crystal	space group	method	average distance from the Pd site to its 7 nearest neighbors [Å]
monoclinic AlLaPd	C2/m	DFT-r2SCAN	2.765